Q: What does G0W0@HSE06 give for Ag2RuCO2F6 (space group P-1) (start: HSE06)?
A: The spin splitting of the conduction band edge (HSE06+G0W0) is 0.00 eV and the valence band edge spin splitting (HSE06+G0W0) is 0.00 eV.